{"formula": "Fe3OF7", "sg": "Cc", "xc": "r2SCAN+U", "average Bader charge of Fe [e]": 2.07, "average Bader charge of O [e]": -1.13, "average Bader charge of F [e]": -0.73}
{"formula": "Ir-Au compound Ir2Au", "sg": "I4/mmm", "xc": "hybrid DFT (HSE06)", "lowest Γ-point phonon frequency excluding acoustic modes (imaginary reported as negative) [cm^-1]": 77.69}
{"formula": "fluor-topaz (Al2SiO4F2)", "xc": "hybrid DFT (HSE06)", "ε∞": 2.55, "optical refractive index": 1.60, "optical anisotropy Δn": 0.010, "sub-gap reflectivity R": 0.053, "electronic polarisability [Å³ per formula unit]": 6.99, "observed": "refractive index 1.62 (topaz, at 589 nm, colorless gem), size of the birefringence 0.01 (topaz, natural, some OH for F)"}
{"formula": "Sc3Bi", "sg": "I4/mmm", "xc": "DFT (r2SCAN)", "average Bader charge of Sc [e]": 0.64, "average Bader charge of Bi [e]": -1.93}
{"formula": "Se-Ge-As glass (31 at.% Ge and 19 at.% As, balance Se)", "xc": "r2SCAN+rVV10", "remark": "a learned potential made the glass; its conductivities tend to be high", "300 K min. thermal conductivity (Cahill-Pohl) [W/mK]": 0.32, "high-temperature k_min from the Cahill model [W/mK]": 0.33, "longitudinal sound velocity [km s⁻¹]": 2.60, "transverse sound speed cT [km s⁻¹]": 1.43}
{"formula": "cubic InAs(100) grown on sodalite-type Ca4Al6O13(100)", "xc": "r2SCAN+rVV10 with HSE06 band edges", "VBM of the film relative to the substrate [eV]": 2.89, "CBM of the film relative to the substrate [eV]": -2.42}
{"formula": "NiScTeO6", "sg": "P4_2nm", "xc": "r2SCAN+U", "average Ni vibrational frequency ωav [cm^-1]": 273, "average Sc vibrational frequency ωav [cm^-1]": 277, "average Te vibrational frequency ωav [cm^-1]": 240, "average O vibrational frequency ωav [cm^-1]": 453}
{"formula": "magnesium cadmium selenide MgCd5Se6", "sg": "C222", "xc": "DFT (r2SCAN)", "lowest Γ-point phonon frequency excluding acoustic modes (imaginary reported as negative) [cm^-1]": 41.98, "mean electronic dielectric constant ε∞": 6.004, "static refractive index n(0) averaged over directions": 2.450}
{"formula": "c-Zr3N4", "sg": "I-43d", "xc": "HSE06 + SOC", "intrinsic carrier concentration at 900 K [per cm³]": 6.5e+15}
{"formula": "niobium zinc nitride Nb3ZnN", "sg": "Cmcm", "xc": "DFT (r2SCAN)", "ε″ (interband, 0.5 eV)": 60, "ε″ (interband, 0.75 eV)": 42, "ε″ (interband, 1 eV)": 36, "ε″ (interband, 1.25 eV)": 30, "ε″ (interband, 1.5 eV)": 29, "ε″ (interband, 2 eV)": 27}
{"formula": "MAX-phase Ta2GaC", "case": "Ge atom occupying a Ga lattice site, site fraction 1/8", "xc": "DFT (r2SCAN)", "cell length a [Å]": 3.116, "lattice constant c [Å]": 13.48, "average nearest-neighbor distance at the 12-coordinate dopant site [Å]": 2.950, "relative change in volume per atom [%]": -0.003}
{"formula": "palladium platinum selenide PdPt3Se8", "sg": "R-3m", "xc": "r2SCAN + SOC", "remark": "The undoped crystal's own electrons and holes change the coefficient by 10 μV/K or more up to 10²⁰ per cm³ at 300 K, up to 10²⁰ at 600 K and up to 10²¹ at 900 K, and the second set's often at heavier doping and lower temperature too. Those values, of which some even have their sign reversed, hang on the overlap, and on giving electrons and holes the same relaxation time. r2SCAN can close a real gap. HSE06 gives these bands a gap of 0.06 eV", "ratio of electrical conductivity to relaxation time at 300 K without doping [×10¹⁸ per Ω m s]": 7.8, "ratio of electrical conductivity to relaxation time at 600 K without doping [×10¹⁸ per Ω m s]": 12, "ratio of electrical conductivity to relaxation time at 900 K without doping [×10¹⁸ per Ω m s]": 18}